{"formula": "Pb8O5(AsO4)2", "sg": "C2/m", "xc": "r2SCAN", "electron mass (at 19° from c) [m_e]": 0.30, "electron mass (along b) [m_e]": 0.39, "electron mass (at 19° from the normal to the bc plane) [m_e]": 0.41}
{"formula": "Y3VO7", "sg": "C2221", "xc": "r2SCAN", "electron mass (along c) [m_e]": 1.1, "electron mass (along b) [m_e]": 2.9, "electron mass (along a) [m_e]": 4.9}
{"formula": "Pb2V3O9", "sg": "P1", "xc": "r²SCAN+U", "electron mass (along b) [m_e]": 1.4}
{"formula": "Pb4SBr6", "sg": "Cm", "xc": "r²SCAN+rVV10", "electron mass (along b) [m_e]": 0.26, "electron mass (at 9° from the normal to the bc plane) [m_e]": 0.39, "electron mass (at 9° from c) [m_e]": 0.58}
{"formula": "Tl2InGaI4", "sg": "P2/m", "xc": "r²SCAN+rVV10", "electron mass (along [101]) [m_e]": 0.28, "electron mass (along b) [m_e]": 0.32, "electron mass (along [10−1]) [m_e]": 0.34}
{"formula": "KNaYCl5", "sg": "C2/c", "xc": "r²SCAN+rVV10", "electron mass (at 2° from c) [m_e]": 0.90, "electron mass (at 2° from the normal to the bc plane) [m_e]": 9.1, "electron mass (along b) [m_e]": 39}
{"formula": "BaVO3", "sg": "P1", "xc": "r²SCAN+U", "electron mass (along a) [m_e]": 4.4, "electron mass (at 23° from c) [m_e]": 21, "electron mass (at 23° from the normal to the ac plane) [m_e]": 29}
{"formula": "Ca7RuN6", "sg": "Pbcn", "xc": "r2SCAN", "electron mass (along a) [m_e]": 2.4, "electron mass (along c) [m_e]": 2.5, "electron mass (along b) [m_e]": 7.3}
{"formula": "Y2FeSbO7", "sg": "Imma", "xc": "r²SCAN+U", "electron mass (along c) [m_e]": 4.4, "electron mass (along b) [m_e]": 4.5, "electron mass (along a) [m_e]": 6.3}
{"formula": "Li4PmHo3Se8", "sg": "R-3m", "xc": "r2SCAN", "electron mass (in the ab plane) [m_e]": 0.45, "electron mass (along c) [m_e]": 0.60}
{"formula": "Na2BaSi4", "sg": "Ima2", "xc": "r2SCAN", "electron mass (along a) [m_e]": 0.62, "electron mass (along c) [m_e]": 0.78, "electron mass (along b) [m_e]": 1.9}
{"formula": "Na3AcSb2Se6", "sg": "C2/m", "xc": "r²SCAN+rVV10", "electron mass (along b) [m_e]": 0.46, "electron mass (at 9° from the normal to the bc plane) [m_e]": 0.61, "electron mass (at 9° from c) [m_e]": 2.9}
{"formula": "Ni(SO4)2", "sg": "R3", "xc": "r²SCAN+U", "electron mass (in the ab plane) [m_e]": 3.1}
{"formula": "beta-AgGaO2", "xc": "r2SCAN", "electron mass (along b) [m_e]": 0.21, "electron mass (along c) [m_e]": 0.27, "electron mass (along a) [m_e]": 0.30}
{"formula": "CsRbMoSeS2", "sg": "C2/m", "xc": "r²SCAN+rVV10", "electron mass (at 12° from a) [m_e]": 1.9, "electron mass (at 12° from the normal to the ab plane) [m_e]": 6.0, "electron mass (along b) [m_e]": 6.5}
{"formula": "AgPdP2O7", "sg": "C2", "xc": "r2SCAN", "electron mass (along b) [m_e]": 0.98, "electron mass (at 10° from the normal to the bc plane) [m_e]": 22}
{"formula": "C5H3BrOS", "sg": "P21/c", "xc": "r²SCAN+rVV10", "electron mass (at 8° from the normal to the ab plane) [m_e]": 6.5, "electron mass (at 8° from a) [m_e]": 9.5, "electron mass (along b) [m_e]": 9.5}
{"formula": "Nd3RuO7", "sg": "Amm2", "xc": "r2SCAN", "electron mass (along a) [m_e]": 0.95, "electron mass (along b) [m_e]": 3.8, "electron mass (along c) [m_e]": 18}
{"formula": "Cs2CuVCl6", "sg": "P-3m1", "xc": "r²SCAN+U+rVV10", "electron mass (in the ab plane) [m_e]": 4.3, "electron mass (along c) [m_e]": 1.3}
{"formula": "BiInTeS2", "sg": "P21/m", "xc": "r²SCAN+rVV10", "electron mass (at 4° from [10−1]) [m_e]": 0.20, "electron mass (along b) [m_e]": 0.48, "electron mass (at 5° from [101]) [m_e]": 0.80}
{"formula": "NaAgFeBr5", "sg": "C2/c", "xc": "r²SCAN+U+rVV10", "electron mass (along b) [m_e]": 6.6, "electron mass (at 3° from a) [m_e]": 12, "electron mass (at 3° from the normal to the ab plane) [m_e]": 17}
{"formula": "C10H28Cl2N2O2S2", "sg": "P-1", "xc": "r²SCAN+rVV10", "electron mass (at 13° from the normal to the ac plane) [m_e]": 1.2, "electron mass (at 14° from a) [m_e]": 1.9, "electron mass (at 4° from the normal to the ab plane) [m_e]": 5.2}
{"formula": "Y2OBr3", "sg": "C2/m", "xc": "r²SCAN+rVV10", "electron mass (along a) [m_e]": 0.93, "electron mass (along b) [m_e]": 1.1, "electron mass (normal to the ab plane) [m_e]": 11}
{"formula": "Pb2TiO(SeO3)2ClF", "sg": "P21", "xc": "r2SCAN", "electron mass (along b) [m_e]": 0.78}
{"formula": "Rb4CrS4", "sg": "P42/nmc", "xc": "r²SCAN+rVV10", "electron mass (in the ab plane) [m_e]": 2.2, "electron mass (along c) [m_e]": 8.4}
{"formula": "Rb2KScBr6", "sg": "P21/c", "xc": "r²SCAN+rVV10", "electron mass (at 12° from the normal to the ab plane) [m_e]": 7.1, "electron mass (along b) [m_e]": 8.3, "electron mass (at 12° from a) [m_e]": 12}
{"formula": "NiReF6", "sg": "R-3", "xc": "r²SCAN+U", "electron mass (in the ab plane) [m_e]": 7.4, "electron mass (along c) [m_e]": 17}
{"formula": "KPuI6", "sg": "R-3", "xc": "r²SCAN+rVV10", "electron mass (in the ab plane) [m_e]": 5.4, "electron mass (along c) [m_e]": 6.4}
{"formula": "Rb3Mn2I2Cl5", "sg": "I4/mmm", "xc": "r²SCAN+U+rVV10", "electron mass (in the ab plane) [m_e]": 0.97, "electron mass (along c) [m_e]": 15}
{"formula": "LiPdPSe4", "sg": "I4/mcm", "xc": "r2SCAN", "electron mass (in the ab plane) [m_e]": 0.94, "electron mass (along c) [m_e]": 0.21}
{"formula": "Hg2SiSe4", "sg": "I-4", "xc": "r²SCAN+rVV10", "electron mass (in the ab plane) [m_e]": 0.14, "electron mass (along c) [m_e]": 0.18}
{"formula": "LiAg(NO3)2", "sg": "C2/c", "xc": "r2SCAN", "electron mass (at 19° from the normal to the bc plane) [m_e]": 1.2, "electron mass (along b) [m_e]": 1.8, "electron mass (at 19° from c) [m_e]": 6.3}